Calculated properties

formula  space group  theory  remark  result
In1 Mn2 Rh3  #123  DFT-PBEsol  -  unit cell volume 85.81 Å³; number of atoms in the cell 6
Al2 Cr1 N3 Y6  #12  DFT-PBEsol  not the ground state  volume of the conventional unit cell (24 atoms) 466.0 Å³
Ag1 Cd2 Se4 Tl1  #121  DFT-r2SCAN  -  volume of the conventional unit cell 464.9 Å³; number of atoms in the cell 16
BeZnSn2As4  I-4  MACE-MPA-0 (machine-learned potential)  -  unit cell volume (Z = 2) 390.7 Å³
Cu2 O5 Ru1  #15  DFT-r2SCAN  -  volume of the conventional unit cell (Z = 4) 313.0 Å³; volume per atom 9.780 Å³
Si4 Ti2 V1 Zr1  #25  PET-OMAD-S (machine-learned potential)  -  volume of the conventional unit cell (Z = 1) 119.8 Å³
Al2 Mg1 O6 Si1  #148  r2SCAN+rVV10  -  cell volume (hexagonal axes) 265.0 Å³; number of atoms in the cell 30
tetradymite (Te2Bi2S)  R-3m  BEEF-vdW  -  unit cell volume (hexagonal axes, 15 atoms) 512.5 Å³
Mg1 O6 Pr1 Ru1 Sr1  #7  r2SCAN+rVV10  -  volume of the conventional unit cell 240.8 Å³; number of atoms in the cell 20
Ag2 Hg1 S4 Si1  #121  r2SCAN+rVV10  -  cell volume (16 atoms) 352.8 Å³
Sr3CdIn2  P4/mmm  DFT-PBEsol  -  conventional cell volume 191.6 Å³; number of atoms in the cell 6
Mg8Ni2Ir  C2/m  DFT-r2SCAN  -  unit-cell volume 375.1 Å³; number of formula units Z 2